crystal & space group & functional & result \\
\hline
rock-salt zirconium(II) oxide & - & LDA & unit cell volume 90.92 Å³; number of formula units Z 4 \\
monoclinic strontium tungsten oxide & #13 & PBEsol & unit cell volume (Z = 2) 166.1 Å³ \\
Fe2V3O8 & Cm & r2SCAN+U & unit cell volume 555.9 Å³; number of atoms in the cell 52; volume per atom 10.69 Å³ \\
orthorhombic lead dichloride & - & PET-OMat-S (machine-learned potential) & unit cell volume (Z = 4) 338.4 Å³ \\
hexagonal N$_3$NbTa$_2$ & #174 & PET-OMat-S (machine-learned potential) & unit cell volume 69.86 Å³; number of atoms in the cell 6 \\
triclinic BrLuMoO$_4$ & #2 & PBEsol & unit cell volume (Z = 2) 237.6 Å³ \\
LaY2BiSe4 & P4/mmm & LDA & unit cell volume 201.6 Å³; number of formula units Z 1 \\
orthorhombic sulfur(IV) oxide & #41 & vdW-DF3-opt2 & unit cell volume 204.0 Å³; number of atoms in the cell 12 \\
half-Heusler PtSbSc & - & LAK & unit cell volume (12 atoms) 264.5 Å³ \\
tetragonal AuTi$_3$ & #123 & OFR2 & unit cell volume (4 atoms) 66.78 Å³ \\
MoMnB2 & Amm2 & r2SCAN & unit cell volume 76.56 Å³; number of formula units Z 2 \\
BaMnSb2 & I4/mmm & r2SCAN & unit cell volume 495.8 Å³; number of formula units Z 4 \\
CsSrBr3 & Cmcm & optB86b-vdW & unit cell volume 760.6 Å³; number of atoms in the cell 20 \\
orthorhombic CoK$_2$Se$_2$ & #72 & r2SCAN+rVV10 & unit cell volume (Z = 4) 563.6 Å³ \\
BaZrSe3 & Pm-3m & LDA & unit cell volume 137.0 Å³; number of atoms in the cell 5 \\
cubic GeTc & #198 & r2SCAN & unit cell volume 116.1 Å³; number of formula units Z 4 \\
orthorhombic AuMg$_2$ & #62 & r2SCAN & unit cell volume 226.4 Å³; number of atoms in the cell 12 \\
Hf3SnO8 & P-4m2 & r2SCAN & unit cell volume (Z = 1) 133.1 Å³ \\
Ni15O16 & R-3m & r2SCAN & unit cell volume (hexagonal axes) 851.0 Å³; number of formula units Z 3 \\
LuMgCo2B8 & Amm2 & r2SCAN & unit cell volume 210.2 Å³; number of atoms in the cell 24 \\
monoclinic Be$_2$Cl$_6$Zn & #15 & r2SCAN & unit cell volume (36 atoms) 820.8 Å³; volume per atom 22.80 Å³ \\
trigonal Au$_2$CuIn & #156 & PBEsol & unit cell volume 68.02 Å³; number of atoms in the cell 4 \\
tetragonal Al$_{24}$Ca$_{16}$Cr$_3$NbO$_{64}$ & #82 & r2SCAN & unit cell volume (Z = 2) 3210 Å³ \\
orthorhombic Ca$_4$MgS$_2$Te$_3$ & #44 & optB88-vdW & unit cell volume (Z = 2) 554.9 Å³ \\
Fe2NiO3 & I4/mmm & PET-OMat-S (machine-learned potential) & unit cell volume 122.7 Å³; number of atoms in the cell 12; volume per atom 10.23 Å³ \\
orthorhombic AuFe$_3$Ni$_8$ & #47 & SevenNet-l3i5 (machine-learned potential) & unit cell volume (12 atoms) 140.5 Å³ \\
tetragonal Al$_4$Be$_4$Fe$_4$Zr & #139 & r2SCAN & unit cell volume 321.1 Å³; number of formula units Z 2 \\
tetragonal IrTi$_5$ & #123 & HSE06 & unit cell volume (6 atoms) 98.01 Å³ \\
cubic caesium hexafluorocobaltate(IV) & #225 & r2SCAN & unit cell volume (Z = 4) 694.8 Å³ \\
B2 OsTi & #221 & AM05 & unit cell volume (Z = 1) 28.56 Å³ \\
rhombohedral Hg$_2$S$_3$SeZn$_2$ & #160 & r2SCAN & unit cell volume (hexagonal axes, 24 atoms) 563.7 Å³ \\
monoclinic AcAg$_2$ScSe$_4$ & #10 & r2SCAN+SOC & unit cell volume 202.1 Å³; number of atoms in the cell 8 \\